Calculated properties

DFT-PBE predicts that Co7Ir in Fm-3m, cubic has a net moment of 12.05 μB/formula unit.
revPBE gives Mg2Mn4S5Se in P3m1, trigonal (remark: another spin order may be lower) a net moment of 20.00 μB/formula unit.